Calculated properties

Task: estimate the DFT (r2SCAN) result for Co2O5P in I4_1/amd.
Answer: formation energy -1.75 eV/atom